Within r2SCAN, Ru4YB4 in I41/acd, no. 142 is found to have a resistivity times mean free path along worst axis of 24.6 ×10⁻¹⁶ Ω m².
Ga5P3Sb2 in R3m, no. 160 was studied in PBEsol, where its volume equals 23.3 Å³/atom.
C12H12F5NO4Ti in P-1 was studied in r²SCAN+rVV10, where its distance to the next valence band equals 0.02 eV.
Within r2SCAN, Pt2MnCr in Pmmm, no. 47 is found to have a nearest neighbours (Cr–Pt) of 2.72 Å and a nearest neighbours (Mn–Pt) of 2.72 Å.
Pt5Zn2Al in Pbam was studied in r2SCAN, where its states at the Fermi level per eV per atom of its element (Pt 5d) equals 0.44, its states at the Fermi level per eV per atom of its element (Zn 3d) equals 0.011 and its states at the Fermi level per eV per atom of its element (Al 3p) equals 0.25.
Within HSE06 + SOC, electrons in BaAgRhF6 in P312 is found to have a highest power factor over relaxation time (300 K) of 13 ×10¹⁰ W/(m K² s), a highest power factor over relaxation time (600 K) of 13 ×10¹⁰ W/(m K² s) and a highest power factor over relaxation time (900 K) of 10 ×10¹⁰ W/(m K² s).
Within r2SCAN, Mg3WN4 in Pmn21 (remark: without LO-TO splitting) is found to have a highest zone-center phonon of 917 cm-1.
Au4Rb10Se in R-3m, no. 166 was studied in r2SCAN, where its volume equals 46.8 Å³/atom.
Within r²SCAN+rVV10, NiCuYS4 in P3m1, no. 156 is found to have a formation energy of -1.00 eV/atom.
Within r2SCAN, PtPd4Sc in Cmmm, no. 65 is found to have a shear modulus of 60.7 GPa, a Young's modulus of 164 GPa, a Poisson ratio of 0.35, a density of 11.9 g/cm³, a hydrostatic bulk modulus of 178 GPa and a universal anisotropy index of 1.4.
TcLa3O7 in Cmcm, no. 63 was studied in r²SCAN shifted to the HSE06 gap, where its refractive index at long wavelengths equals 2.27, its electronic permittivity equals 5.13, its refractive index at 589 nm equals 2.12, its birefringence at long wavelengths equals 0.077, its birefringence at 589 nm equals 0.388 and its onset of direct absorption at 1 per μm equals 1.72 eV.
Within r2SCAN, Ni4Pt5Zn in P4/mmm is found to have an elastic constant (C11) of 366 GPa, an elastic constant (C12) of 127 GPa, an elastic constant (C13) of 183 GPa, an elastic constant (C33) of 280 GPa, an elastic constant (C44) of 116 GPa and an elastic constant (C66) of 75.5 GPa.
Zn6ScY5 in Cmmm, no. 65 was studied in r2SCAN, where its unscreened plasma energy of free electrons equals 3.78 eV, its least unscreened plasma energy over polarisations equals 3.44 eV, its lowest plasmon equals 12.82 eV, its sunlight absorbed by an opaque piece equals 48 %, its daylight through a 10 nm film equals 27 % and its width of hyperbolic range equals 0.00 eV.
Within r2SCAN, Ga5Mn in I4/mcm, no. 140 is found to have a magnetic moment of 0.00 μB/atom.
C15H20Cl2NRh in P21/m, no. 11 was studied in HSE06, where its calculated band gap equals 3.77 eV.
Within PBEsol, GaAg2Ca3 in P4/mmm, no. 123 is found to have a formation energy of -0.35 eV/atom.
A (111)-oriented surface of NbCa4Li3Si4 in P-43m, no. 215 was studied in r2SCAN (remark: may be polar), where its surface energy equals 0.66 J/m2.
B on N's site in Hf2(CN2)N2 in P-3m1 was studied in r²SCAN, against HSE06's band edges, where its peak of the defect's emission equals 1.13 eV and its defect's classical barrier to capture equals 0.43 eV.
A neutral Zn vacancy (site 3 of 6) in MgZn6O7 in R3m (42-atom cell) was studied in r2SCAN, where its mean outward shift of the defect site's first shell of neighbours equals 0.253 Å and its largest shift of a host atom equals 0.281 Å.
The point defect V_Sm^× in ZnSmPmLi in P4mm, no. 99 (in the samarium-rich limit) was studied in r2SCAN, where its unrelaxed formation energy equals 1.99 eV.
In the lab, BaSnO3 (Pm-3m) shows a longitudinal speed of sound of 6373 m/s (ceramic, 95% dense, ultrasonic pulse-echo), a transverse speed of sound of 3333 m/s (cubic, single crystal, 298 K) and a Debye temperature of 497 K (cubic, single crystal, calorimetric). Within rVV10, cubic BaSnO3 in Pm-3m is found to have a longitudinal speed of sound of 6.10 km/s, a transverse speed of sound of 3.61 km/s and a Debye temperature of 486 K.
MnO in P63mc, no. 186 (constrained to the CdO lattice) was studied in PBEsol, where its lowest optical phonon at the zone centre (negative if imaginary) equals 100.2 cm⁻¹.
Within HSE06, NbLu3O7 in P-1, no. 2 is found to have an electronic permittivity of 4.24, a refractive index of 2.06, a birefringence of 0.073, a reflectance below the gap of 0.120 and an electronic polarisability of 17.3 Å³ per formula unit.
Within r2SCAN, CrAg2O4 in Fd-3m, no. 227 is found to have a field gradient Vzz (Ag) of 5.40 ×10²¹ V/m², a field gradient's asymmetry (Ag) of 0.00, a field gradient Vzz (Cr) of 0.00 ×10²¹ V/m², a field gradient Vzz (O) of 4.68 ×10²¹ V/m², a field gradient's asymmetry (O) of 0.00 and a quadrupole coupling size (O) of 2.90 MHz.
CaSnF6 in Fm-3m was studied in r2SCAN, where its energy above hull equals 0.0 meV/atom, its cohesive energy equals 4.65 eV/atom, its density equals 3.03 g/cm³ and its formation energy with spin-orbit coupling equals -3.315 eV/atom.
Within r2SCAN, TaTcSi in P-62m is found to have an electrons per atom (filled shells, Ta 5d) of 4.1, a band centre from the Fermi level (filled shells, Ta 5d) of -3.53 eV, an electrons per atom (filled shells, Tc 4d) of 6.3, a band centre from the Fermi level (filled shells, Tc 4d) of -3.29 eV, an electrons per atom (filled shells, Si 3p) of 2.9 and a band centre from the Fermi level (filled shells, Si 3p) of -4.79 eV.
Within r²SCAN+U shifted to the HSE06 gap, CaFe2Sb2P6O24 in R-3, no. 148 is found to have a refractive index at long wavelengths of 1.70, an electronic permittivity of 2.88, a refractive index at 589 nm of 1.72, a birefringence at long wavelengths of 0.015, a birefringence at 589 nm of 0.016 and a Abbe number of 36.
Within r2SCAN, Sr3NiAu in C2/m is found to have a states at the Fermi level per eV per atom of its element (Sr 4d) of 0.71, a states at the Fermi level per eV per atom of its element (Ni 3d) of 0.66 and a states at the Fermi level per eV per atom of its element (Au 5d) of 0.036.
Within r²SCAN+rVV10, a (0001)-oriented surface of In3TeSe3 in R-3, no. 148 (terminated by 3 Se, with 3 In beneath) is found to have a cleavage energy of 18.2 meV/Å² and a tensile surface stress averaged over directions of 0.1 N/m.
ReSc3Y3Te2 in P-62m, no. 189 was studied in r2SCAN, where its interband ε2 (0.5 eV) equals 55, its interband ε2 (0.75 eV) equals 29, its interband ε2 (1 eV) equals 29, its interband ε2 (1.25 eV) equals 26, its interband ε2 (1.5 eV) equals 17 and its interband ε2 (2 eV) equals 18.
Sc2Zr in C2/m was studied in r2SCAN, where its bulk modulus equals 68 GPa.
MnRb2GeCl6 in Fm-3m, no. 225 was studied in r²SCAN+U+rVV10, where its energy above hull equals 33 meV/atom and its density equals 3.16 g/cm³.